First-principles data

With r²SCAN, we obtain for beta-gallium sesquioxide a mean Bader charge (Ga) of 1.99 e and a mean Bader charge (O) of -1.32 e.
Calculations on ZnAmSbO [P4/nmm] with r²SCAN yield a mean Bader charge (Am) of 1.82 e, a mean Bader charge (Zn) of 0.31 e, a mean Bader charge (Sb) of -0.80 e and a mean Bader charge (O) of -1.32 e.
With r²SCAN, we obtain for Au₄Ca₂SrBa [R3̄m] a mean Bader charge (Ba) of 1.25 e, a mean Bader charge (Sr) of 1.36 e, a mean Bader charge (Ca) of 1.36 e and a mean Bader charge (Au) of -1.33 e.
Calculations on ThMn12-type Fe₁₂Y with r²SCAN yield a mean Bader charge (Y) of 1.68 e and a mean Bader charge (Fe) of -0.14 e.
Calculations on Bi₄Au₂Ni [R3̄m] with r²SCAN+rVV10 yield a mean Bader charge (Ni) of -0.17 e, a mean Bader charge (Au) of -0.63 e and a mean Bader charge (Bi) of 0.36 e.
Calculations on AcCe₂Na₃Te₆ [C2/m] with r²SCAN+rVV10 yield a mean Bader charge (Na) of 0.86 e, a mean Bader charge (Ce) of 1.72 e, a mean Bader charge (Ac) of 1.90 e and a mean Bader charge (Te) of -1.32 e.
Calculations on RuSc₂P [Amm2] with r²SCAN yield a mean Bader charge (Sc) of 1.54 e, a mean Bader charge (Ru) of -1.56 e and a mean Bader charge (P) of -1.51 e.
With r²SCAN, we obtain for ZnHgMg₂S₄ [I4̄2m] a mean Bader charge (Mg) of 1.68 e, a mean Bader charge (Hg) of 0.58 e, a mean Bader charge (Zn) of 0.97 e and a mean Bader charge (S) of -1.23 e.
With r²SCAN, we obtain for FeTi₆Te₂ [P6̄2m] a mean Bader charge (Ti) of 0.95 e, a mean Bader charge (Fe) of -2.24 e and a mean Bader charge (Te) of -1.73 e.
Calculations on AlAuNb [P6̄m2] with r²SCAN yield a mean Bader charge (Nb) of 0.98 e, a mean Bader charge (Au) of -2.20 e and a mean Bader charge (Al) of 1.22 e.
With r²SCAN, we obtain for Sn₃Ca₅F [I4/mcm] a mean Bader charge (Ca) of 1.38 e, a mean Bader charge (Sn) of -2.00 e and a mean Bader charge (F) of -0.92 e.
Calculations on AgY₂Sr [P4mm] with r²SCAN yield a mean Bader charge (Sr) of 1.13 e and a mean Bader charge (Ag) of -1.72 e.
With r²SCAN, we obtain for Al₃Ga₂Hf₂ [C2/m] a mean Bader charge (Hf) of 1.21 e, a mean Bader charge (Ga) of -1.60 e and a mean Bader charge (Al) of 0.26 e.
With r²SCAN+rVV10, we obtain for C17H20O [Cc] a mean Bader charge (C) of 0.04 e, a mean Bader charge (H) of 0.02 e and a mean Bader charge (O) of -1.15 e.
Calculations on PtGeSe4 [C2/m] with r²SCAN+rVV10 yield a mean Bader charge (Pt) of 0.19 e, a mean Bader charge (Ge) of 1.02 e and a mean Bader charge (Se) of -0.30 e.
With r²SCAN, we obtain for Ga₄InAg₃Sr₂ [P4̄m2] a mean Bader charge (Sr) of 1.40 e, a mean Bader charge (Ag) of -0.68 e, a mean Bader charge (In) of -0.07 e and a mean Bader charge (Ga) of -0.17 e.
With r²SCAN, we obtain for Ce₂SrRaO₆ [P2₁/m] a mean Bader charge (Ra) of 1.60 e, a mean Bader charge (Sr) of 1.63 e, a mean Bader charge (Ce) of 2.32 e and a mean Bader charge (O) of -1.31 e.
With r²SCAN+rVV10, we obtain for Sr₄SbNTe [Cmcm] a mean Bader charge (Sr) of 1.40 e, a mean Bader charge (Sb) of -2.05 e, a mean Bader charge (N) of -2.01 e and a mean Bader charge (Te) of -1.55 e.
With r²SCAN, we obtain for Sn₃ZnPd₄Ca₂ [P4̄m2] a mean Bader charge (Ca) of 1.46 e, a mean Bader charge (Pd) of -0.90 e, a mean Bader charge (Zn) of 0.22 e and a mean Bader charge (Sn) of 0.16 e.
With r²SCAN, we obtain for IrRu₂LaB₂ [Cmmm] a mean Bader charge (La) of 1.43 e, a mean Bader charge (Ru) of -0.22 e, a mean Bader charge (Ir) of -0.61 e and a mean Bader charge (B) of -0.19 e.
Calculations on Ga₃Au₅Ca₂ [Cmc2₁] with r²SCAN yield a mean Bader charge (Ca) of 1.43 e, a mean Bader charge (Au) of -0.82 e and a mean Bader charge (Ga) of 0.40 e.
Calculations on NASICON-type SrZr₄P₆O₂₄ with r²SCAN yield a mean Bader charge (Sr) of 1.74 e, a mean Bader charge (Zr) of 2.82 e, a mean Bader charge (P) of 3.91 e and a mean Bader charge (O) of -1.52 e.
Calculations on Sn₃CuNb₅ [P6₃/mcm] with r²SCAN yield a mean Bader charge (Nb) of 0.74 e, a mean Bader charge (Cu) of -0.85 e and a mean Bader charge (Sn) of -0.95 e.
Calculations on Sn₃LiI₈ [R3̄m] with r²SCAN+rVV10 yield a mean Bader charge (Li) of 0.91 e, a mean Bader charge (Sn) of 0.99 e and a mean Bader charge (I) of -0.48 e.